First-principles data

[HSE06] HfRuTi₂N₂ (Pm, #6): cell volume per atom = 12 Å³/atom
[r2SCAN] Sc₅TiAs₆ (C2/m, #12): C44 = 78.0 GPa, C55 = 77.4 GPa, C66 = 64.0 GPa, C15 = -19.0 GPa, C25 = 19.4 GPa, C35 = 0.0 GPa
[r²SCAN with HSE06 band edges] MgZn₃S₄ (I4̄2m, #121), aluminum-for-magnesium substitution, in the growth that favours it most: energy of formation for net charge +1 with the electron chemical potential at the VBM = -2.28 eV, energy of formation for net charge 0 with the electron chemical potential at the VBM = 1.29 eV, energy of formation for net charge -1 with the electron chemical potential at the VBM = 5.17 eV
[r2SCAN] SrRhGeN (P4/nmm, #129): ρ × λ (worst axis) = 124 ×10⁻¹⁶ Ω m²
[HSE06] CsK₃Cl₈F₄ (I4/mmm, #139): electron effective mass m* = 0.62 m0
[r²SCAN+rVV10] MgZrO3 (R-3): electron effective mass m* = 3.64 m0
[r2SCAN] MnPaSe₃ (Cmcm, #63): ΔE to next VB (same spin) = 0.72 eV
[r2SCAN] Sc2Zr5O13 (R3): ordinary index of refraction no (E ⊥ c) = 2.211, n (E ∥ c) = 2.202
[r2SCAN] La₆Ag₅Au (Cmmm, #65): ωp = 4.40 eV, rms Fermi velocity ⟨v_F²⟩^(1/2) = 5.29 ×10⁵ m/s, ρ·λ = 14.2 ×10⁻¹⁶ Ω m², ωp,min = 4.18 eV, largest intraband plasma frequency = 4.58 eV, figure of merit ρλ along the optimal transport axis = 13.0 ×10⁻¹⁶ Ω m²
[HSE06] Pb₂SbF (R3̄m, #166): calculated band gap = 0.0 eV
[r²SCAN+rVV10] Ca₂InGaSe₅ (Cmc2₁, #36): energy above the convex hull = 37 meV/atom, cohesive energy = 4.01 eV/atom, ρ = 4.99 g cm⁻³
[HSE06] B₃AlP₃As (Amm2, #38), at 3 GPa: lowest zone-centre optic mode frequency (negative when imaginary) = 66.39 cm^-1